Calculated properties

At the r²SCAN level, Eu3Cu2Se4 in C2/m shows a unit cell volume (Z = 2) of 431.6 Å³. According to optPBE-vdW, Rb3LaCl6 in R-3 has a unit cell volume (hexagonal axes, 30 atoms) of 1133 Å³ and a volume per atom of 37.77 Å³. According to rev-vdW-DF2, Fe3Pd in P2/m has a unit cell volume of 50.42 Å³, a number of atoms in the cell of 4 and a volume per atom of 12.60 Å³. According to r²SCAN, K2ZrTeO6 in Fm-3m has a unit cell volume of 520.0 Å³ and a number of atoms in the cell of 40. At the r²SCAN level, ScY2Ga2N5 in Imm2 shows a unit cell volume (20 atoms) of 292.3 Å³. According to r²SCAN+U, AlMoO4 in P-421m has a unit cell volume (Z = 2) of 120.7 Å³. According to r²SCAN, GaAlS3 in Cc has a unit cell volume (Z = 4) of 438.4 Å³ and a volume per atom of 21.92 Å³. At the SevenNet-0+D3(BJ) (machine-learned potential) level, Nb2O5 (niobium pentoxide) in Cm shows a unit cell volume (42 atoms) of 557.9 Å³ and a volume per atom of 13.28 Å³. At the GGA-PBEsol level, MgSiSbAs in I212121 shows a unit cell volume (16 atoms) of 421.8 Å³ and a volume per atom of 26.37 Å³. At the r²SCAN+U level, Gd2Ti2O7 (gadolinium titanate) in Fd-3m shows a unit cell volume of 1057 Å³, a number of atoms in the cell of 88 and a volume per atom of 12.01 Å³. At the r²SCAN level, RbLiMgO2 in C2/m shows a unit cell volume of 277.8 Å³ and a number of formula units Z of 4. According to r²SCAN+rVV10, Ga7AsN8 in Cm has a unit cell volume of 757.1 Å³ and a number of formula units Z of 4.